Computed values

[DFT-r2SCAN] K₅NpO₄(O₂)₂ in I4̄: energy above the hull (EAH) = 61 meV per atom, cohesive energy Ec = 4.12 eV per atom, mass per unit volume = 4.04 g cm⁻³, ΔHf (incl. SOC) = -1.897 eV per atom
[DFT-PBEsol] CaMnSb₂ in P4/nmm: room-temperature resistivity = 36.0 μΩ cm
[DFT-r2SCAN] Zr₆NiGa₂ in P6̄2m (remark: the magnetic order is undecided): magnetization M = 0.08 Bohr magnetons per atom
[DFT-r2SCAN] CrFe₈ in I4/mmm: magnetization M = 1.97 Bohr magnetons per atom
[r2SCAN+U+rVV10] Ta₂MoO₇ in P1: highest magnetic moment on any atom = 1.72 μB, saturation magnetic polarisation Js = 0.00 T, E(lowest non-FM order) − E(FM) = -4 meV per magnetic atom
[DFT-r2SCAN] Sc2AgIn in P4/mmm: hyperbolic bandwidth = 0.00 eV, mean imaginary part of the interband dielectric function from 800 to 2500 nm = 24
[DFT-r2SCAN] CaAgZnSi2 in I-4m2, -1.5% biaxial strain in the (001) plane: wavenumber of the lowest-lying optical phonon at the Brillouin zone centre (negative if imaginary) = 97.77 cm^-1
[DFT-r2SCAN] Ta₄Nb₃Co₆ in R3̄m: formation energy from the elements = -0.12 eV per atom
[r2SCAN with HSE06 band edges] NiGa on GaN(000-1) (remark: this method failed its lab check): n-type SBH = 0.64 eV, p-type SBH = 2.51 eV
[r2SCAN with spin–orbit coupling] FeSbSe in P2₁/c (remark: The undoped crystal's own electrons and holes change the coefficient by 10 μV/K or more up to 10¹⁹ per cm³ at 600 K and up to 10²⁰ at 900 K, and the second set's often at heavier doping and lower temperature too. Those values, of which some even have their sign reversed, hang on the gap, and on giving electrons and holes the same relaxation time. r2SCAN usually makes a gap too narrow): Seebeck coefficient α (undoped, direction of maximum σ, T = 600 K) = -279 μV K⁻¹, Seebeck coefficient α (undoped, direction of maximum σ, T = 900 K) = -270 μV K⁻¹, thermopower S at 600 K (undoped, direction of second-highest electrical conductivity) = 131 μV K⁻¹, thermopower S at 900 K (undoped, direction of second-highest electrical conductivity) = -20 μV K⁻¹, zero-doping Seebeck coefficient at 600 K in the third most conductive principal direction = -6 μV K⁻¹, zero-doping Seebeck coefficient at 900 K in the third most conductive principal direction = -169 μV K⁻¹
[r2SCAN+U] CaMnTeO₆ in P312: Curie–Weiss temperature = -7.6 K
[DFT-r2SCAN] Ba2Sc2As2O in I4/mmm: Vzz(Ba) = -2.53 ×10²¹ V/m², ηQ(Ba) = 0.00, magnitude of CQ(Ba) = 14.4 MHz, highest nuclear quadrupole resonance frequency of barium = 7.21 MHz, Vzz(Sc) = -4.46 ×10²¹ V/m², ηQ(Sc) = 0.65
[DFT-r2SCAN] NdP₃O₉·3H₂O in P6̄: effective mass of electrons = 0.54 m0
[r2SCAN+rVV10] C₁₃H₁₃ClN₂O in P1̄: energy above the hull (EAH) = 169 meV per atom, cohesive energy Ec = 4.98 eV per atom, mass per unit volume = 1.52 g cm⁻³
[DFT-r2SCAN] Ir₄Zn₂GaGe in P4/mmm: calculated energy gap including spin-orbit interaction = 0.00 eV
[DFT-r2SCAN] Sr2AgGa4Al3 in P-4m2: λ at the reflectance dip = 620 nm, reflectance at the dip minimum = 50 %